1. orthorhombic AuS3ScSr (Pnma): DFT-r2SCAN calculated minimum direct band gap 0.29 eV, calculated SOC-corrected band gap 0.25 eV
2. α-bismuth oxide: DFT-PBEsol calculated minimum direct band gap 2.40 eV; vs measured: Bi2O3 (β, tetragonal, P-421c): band gap = 2.58 eV
3. orthorhombic B5O12Tm3 (Pmna): DFT-HSE06 (remark: 4f levels left out) calculated minimum direct band gap 7.25 eV
4. triclinic K2Sb2SeTe3 (P1): r2SCAN+rVV10 calculated minimum direct band gap 1.12 eV, calculated SOC-corrected band gap 0.96 eV
5. monoclinic AgBr3CsTl (P2_1/m): r2SCAN+rVV10 calculated minimum direct band gap 2.77 eV, calculated SOC-corrected band gap 2.66 eV
6. orthorhombic La2MnO7Sb (Imma): r2SCAN+U calculated minimum direct band gap 0.20 eV, calculated SOC-corrected band gap 0.21 eV
7. cubic CaSiSr (F-43m): DFT-HSE06 calculated minimum direct band gap 0.91 eV, calculated SOC-corrected band gap 0.89 eV
8. monoclinic BNaO14S4 (P2_1/c): DFT-HSE06 calculated minimum direct band gap 7.88 eV, calculated SOC-corrected band gap 7.87 eV